## Co2Ti3V(PO4)6 [P1]
r2SCAN+U results
energy above hull: 16 meV/atom
density: 3.35 g/cm³

## BaAu2GeSe2S2 [C2, No. 5]
r2SCAN+rVV10 results
energy above hull: 29 meV/atom
cohesive energy: 4.00 eV/atom
density: 6.58 g/cm³
formation energy with spin-orbit coupling: -0.802 eV/atom